orthorhombic O6P2Pd in #53, -1.5% uniaxial strain along [100] by MACE-MPA-0 (machine-learned potential) => wavenumber of the lowest-lying optical phonon at the Brillouin zone centre (negative if imaginary) 46.29 cm⁻¹
cubic yttrium palladium germanide (YPd4Ge12) in #204 by r2SCAN meta-GGA => interband imaginary permittivity ε″ at 0.5 eV 98, interband imaginary permittivity ε″ at 0.75 eV 70, interband imaginary permittivity ε″ at 1 eV 55, interband imaginary permittivity ε″ at 1.25 eV 36, interband imaginary permittivity ε″ at 1.5 eV 28, interband imaginary permittivity ε″ at 2 eV 24
orthorhombic cobalt disilicide in #64 by r2SCAN meta-GGA => wavelength of the reflectance dip 500 nm, reflectivity at the dip 35 %
orthorhombic cesium copper bromide (CsCu2Br3) in #63 by r2SCAN and r2SCAN+rVV10 (remark: has imaginary modes) => optical permittivity ε_opt 3.67, refr. index 1.92, birefringence δ 0.073, reflectivity below the band gap 0.099, electronic polarizability 18.8 Å³ per formula unit, wavenumber of the highest-lying longitudinal polar phonon 194 cm⁻¹
rhombohedral ordered Na0.5Li0.5PdF3 in #146 by HSE06 hybrid DFT => calculated E_gap 3.8 eV
triclinic cesium tin molybdenum fluoride (CsSn2MoF8) in #2 by r2SCAN+U shifted to the HSE06 gap => zero-frequency electronic refractive index 1.73, optical permittivity ε_opt 3.00, refractive index at 589 nm 1.80, Δn(λ → ∞) 0.214, birefringence Δn at 589 nm 0.307, Abbe number (νd) 13
monoclinic BrS4V in #15 by HSE06 hybrid DFT => maximum absolute site-projected moment within V spheres 0.94 Bohr magnetons, maximum absolute site-projected moment within Br spheres 0.17 Bohr magnetons
monoclinic LiMn2O10P3 in #11 by r2SCAN+U => energy above the ground-state hull 0.0 meV atom⁻¹, mass per unit volume 3.35 g/cm^3
monoclinic mercury protactinium bromide (Hg2PaBr4) in #12 by r2SCAN+rVV10 shifted to the HSE06 gap => calculated absorption onset relative to the band gap 0.38 eV, threshold energy for direct absorption of 10 per micrometer 3.63 eV, direct absorption coefficient at 589 nm 3.8 per μm, ideal solar cell efficiency for a 0.5 μm thick absorber with direct absorption only 24.7 %
monoclinic ordered AgInSe1.5S0.5 in #5, Sr atom occupying an Ag lattice site by r2SCAN+rVV10 with HSE06 band edges => charge-state transition level (0/+) referenced to the VBM 1.15 eV, charge-state transition level (0/+) under the CBM 0.01 eV
monoclinic ordered WGe0.5Si1.5 in #11 by PET-OMAD-S (machine-learned potential) => VRH shear modulus G 161.3 GPa, isotropic Young's modulus in the Voigt–Reuss–Hill (VRH) scheme 384.5 GPa, ν (Hill average) 0.192, longitudinal sound speed in the polycrystalline material 6.332 km/s, speed of sound (shear waves, polycrystal) 3.909 km/s, θD from elastic constants 535.8 K
tetragonal calcium silver titanium sulfide (CaAg2TiS4) in #82 by r2SCAN meta-GGA => me* 1.06 m0
orthorhombic cerium europium aluminum oxide (CeEuAl3O7) in #35 by r2SCAN+U => ⟨V_Bader⟩(Ce) 18.3 Å³, ⟨V_Bader⟩(Eu) 18.4 Å³, ⟨V_Bader⟩(Al) 3.5 Å³, ⟨V_Bader⟩(O) 16.3 Å³
orthorhombic BaZn3Al2 intermetallic in #63 by r2SCAN meta-GGA => resistivity × MFP, worst axis 31.4 ×10⁻¹⁶ Ω m²
triclinic As2Br2ClHg6 in #2 by r2SCAN+rVV10 => density of states at the Fermi level 0.10 per eV per atom
a-Ta0.84La0.16O2.34 by r2SCAN+rVV10 (remark: a learned potential made the glass) => phonon heat capacity Cv(100 K) in the harmonic approximation 0.134 J/(g K), phonon heat capacity Cv(150 K) in the harmonic approximation 0.192 J/(g K), phonon heat capacity Cv(200 K) in the harmonic approximation 0.236 J/(g K), phonon heat capacity Cv(250 K) in the harmonic approximation 0.270 J/(g K), phonon heat capacity Cv(300 K) in the harmonic approximation 0.295 J/(g K), phonon heat capacity Cv(400 K) in the harmonic approximation 0.328 J/(g K)
trigonal barium strontium arsenide (BaSr2As2) in #164 by r2SCAN+rVV10 => mean Bader effective charge QB of Ba 1.34 e, mean Bader effective charge QB of Sr 1.37 e, mean Bader effective charge QB of As -2.04 e
cubic strontium tin nitride (Sr3SnN) in #221 by r2SCAN+rVV10 => ωp 2.46 eV, square root of the mean-square Fermi velocity 2.95 ×10⁵ m/s, product of electrical resistivity ρ and carrier mean free path λ 26.7 ×10⁻¹⁶ Ω m², current spin polarisation P -14 %
CsCl-type CoFe(211) surface by r2SCAN meta-GGA => E_vac − EF 4.2 eV
triclinic lithium titanium oxide (Li5Ti8O16) in #1 by r2SCAN meta-GGA => principal plasma energy ratio ħω_p,mid/ħω_p,max 0.88, solar absorptance of a flat surface 65 %, −Re(ε)/Im(ε) at a wavelength of 555 nm 0.00, 555 nm reflectivity 40 %, variation of reflectance R with polarisation at 555 nm 64 points
tetragonal MgCuAu6 intermetallic in #123 by r2SCAN meta-GGA => compression modulus 141 GPa
monoclinic BrI2OTa in #12 by r2SCAN+rVV10 => EFG Vzz (Ta) -72.1 ×10²¹ V/m², ηQ(Ta) 0.16, magnitude of the Ta quadrupole coupling constant 5527 MHz, maximum tantalum nuclear quadrupole resonance (NQR) frequency 1181 MHz, EFG Vzz (O) 0.63 ×10²¹ V/m², ηQ(O) 0.56
tetragonal Ni5Co2Sn intermetallic in #139, at 2.5 GPa by PBEsol+DMFT => largest persistent d-electron local moment in the paramagnet 1.144 Bohr magnetons, largest instantaneous d-shell magnetic moment 1.708 Bohr magnetons, quasiparticle mass enhancement 2.470
triclinic C18H14Cl2PdS2 in #2 by r2SCAN+rVV10 => energy above the ground-state hull 158 meV atom⁻¹, E_coh per atom 5.03 eV/atom, mass per unit volume 1.83 g/cm^3
triclinic Rh2Pd3Pt2 intermetallic in #2 by r2SCAN meta-GGA => site-projected magnetic moment of Rh 1.18 Bohr magnetons, site-projected magnetic moment of Pt 0.50 Bohr magnetons
tetragonal ClMoNa3O4 in #129 by PBE0 => calculated smallest direct band-gap energy Eg,dir 6.86 eV
orthorhombic strontium calcium oxide (Sr2CaO3) in #70 by r2SCAN meta-GGA => O a-axis RMS displacement at 298 K 0.085 Å, u_rms(O) along b at 298 K 0.085 Å, root-mean-square displacement of oxygen along the c axis at 298 K 0.085 Å
tetragonal barium indium oxide (Ba3In2O6) in #139, (101)-oriented surface, InO termination above O by r2SCAN meta-GGA => perpendicular relaxation of the outermost indium atoms away from the slab's central plane -0.16 Å, perpendicular relaxation of the outermost oxygen atoms away from the slab's central plane 0.04 Å
orthorhombic Cu2PdSn intermetallic in #59 by HSE06 hybrid DFT => calculated E_gap 0.0 eV
cubic Na2Se(110)/hexagonal CdS(11-20), coincidence cell 3 by r2SCAN+rVV10 with HSE06 band edges => ΔEv (film relative to the substrate) 0.406 eV, ΔEc (film relative to the substrate) 1.16 eV
triclinic AgF5H in #2 by r2SCAN+rVV10 shifted to the HSE06 gap => optical permittivity ε_opt 11.4, Δn(λ → ∞) 3.280, birefringence Δn at 589 nm 0.529, threshold energy for direct absorption of 1 per micrometer 1.80 eV, calculated absorption onset relative to the band gap 0.05 eV
orthorhombic Fe2Ni intermetallic in #71 by r2SCAN meta-GGA => perceptual lightness L* 81, a* coordinate in CIELAB color space -2, yellowness (b*) 2, CIELAB chroma C* 3